DFT results

1. Mg-Ni-Al compound MgNi4Al3 [#123]: r²SCAN wavelength (dip in reflectance) 580 nm, reflectance (dip in reflectance) 39 %
2. Ti2MoB2 (titanium molybdenum boride) [#127]: r²SCAN wavelength (dip in reflectance) 580 nm, reflectance (dip in reflectance) 47 %